trigonal MgH2Te2 [P-3m1] by r2SCAN+rVV10 with independent particles and HSE06's gap, at long wavelengths -> independent-particle birefringence Δn in the long-wavelength limit 0.060, n(0) (IPA) 2.28
Hg2CdTe3 [Cc] by r2SCAN with independent particles and HSE06's gap, at long wavelengths -> independent-particle birefringence Δn in the long-wavelength limit 0.010, n(0) (IPA) 3.22